First-principles data

With r²SCAN, we obtain for BaRhAl9 [P63/mmc] (remark: metallic, and in good metals electrons carry most of the heat) a B/G of 2.03, a longitudinal acoustic velocity of 5.73 km/s, a vt of 3.12 km/s, a vm of 3.48 km/s, a Debye temp. of 389 K and a κ_min of 0.94 W/m-K.
Calculations on NbSbF10 [P-1] with r2SCAN+rVV10 yield a Nb root mean square displacement (1D RMSD) at 298 K of 0.130 Å, a Sb root mean square displacement (1D RMSD) at 298 K of 0.129 Å and a F root mean square displacement (1D RMSD) at 298 K of 0.172 Å.
With r²SCAN, we obtain for Hf2Ni9Sn [P4/mmm] a Sn 5p PDOS per atom integrated over occupied states of 3.0 and an occupied Sn 5p band centre relative to EF of -4.71 eV.
Calculations on CsSrCO3F [P-6m2] with SevenNet-l3i5 (machine-learned potential) yield an arithmetic mean of the Voigt and Reuss shear moduli of 19.56 GPa, an E_Hill of 50.96 GPa, a C11 of 73.05 GPa, a C12 of 31.14 GPa, a C13 of 25.96 GPa and a C33 of 74.65 GPa.